Computed values

r2SCAN+rVV10 predicts that Cl<sub>6</sub>HfLiTl (space group P-31c) has a formation energy of -1.97 eV per atom.

r2SCAN with HSE06 band edges gives chlorine at the oxygen position (Cl<sub>O</sub>) in ordered Zr<sub>0.75</sub>Ti<sub>0.25</sub>O<sub>2</sub> (space group I-42m) (atomic position 8i: 0.22, 0.22, 0.41) (remark: further charges may be stable) a transition level above valence band (+1/0) of 4.30 eV and a transition level below conduction band (+1/0) of 0.83 eV.